First-principles data

Compound	Symmetry	System	Functional	Remark	Result
ZnNiLa3	#12	-	r2SCAN	metallic, and in good metals electrons carry most of the heat	bulk/shear modulus ratio 4.08; longitudinal acoustic velocity 2.95 km s⁻¹; speed of sound (transverse waves) 1.27 km s⁻¹; mean acoustic wave velocity 1.43 km s⁻¹; Debye temperature 144 K; glass limit of κ_lat 0.35 W m⁻¹ K⁻¹
clinopyroxene CrLiGe2O6	#14	-	HSE06	-	B0 106 GPa
In3ScO6	#187	-	SevenNet-l3i5 (machine-learned potential)	without LO-TO splitting	highest-frequency Γ mode without LO–TO splitting 600 cm-1
In4N2AsSb	#25	-	PBEsol	-	formation energy 0.19 eV/atom
Ag2Mg2Sr3As4	#164	-	PBEsol	-	stiffness matrix element C44 35.07 GPa; ν (Hill average) 0.228; longitudinal sound velocity vl (polycrystalline) 4.466 km s⁻¹; vt (polycrystal) 2.652 km s⁻¹; Debye temperature from elastic wave velocities 301.3 K
Ti2ReOs	Fm-3m	-	r2SCAN	-	mean atomic volume 14.8 Å^3/atom
GaCa6N5	#193	Ga_Ca defect	r2SCAN with HSE06 band edges	-	(+1/0) defect level above the top of the valence band 1.60 eV; (+1/0) defect level below the bottom of the conduction band 0.03 eV
1T-NbSe2	P-3m1	-2.4% uniaxial strain along [11-20]	GFN1-xTB (tight binding)	-	mean density of states in a window of roughly ±0.2 eV centred on EF 1.181 states/eV per atom; Fermi-surface average of vF 2.167 10⁵ m/s; energy relative to the unstrained structure 1.102 meV atom⁻¹; uniaxial stress σ (positive in tension) -0.969 GPa
Ga2CoSc2	#12	-	r2SCAN	-	resistivity–mean free path product along the worst axis 65.1 ×10⁻¹⁶ Ω m²
CdLiKO2	#12	-	MACE-MPA-0+D3(BJ) (machine-learned potential)	-	B0 49 GPa
Li4GeRuO6	#5	-	r2SCAN	-	mean local plus induced spin moment per Ru atom 2 μB
Zr5SbP2	#140	-	r2SCAN	-	Zr 4d orbital occupancy per atom 3.2; occupied Zr 4d band center relative to the Fermi level -1.97 eV; Sb 5s orbital occupancy per atom 1.4; occupied Sb 5s band center relative to the Fermi level -10.29 eV; Sb 5p orbital occupancy per atom 3.6; occupied Sb 5p band center relative to the Fermi level -3.60 eV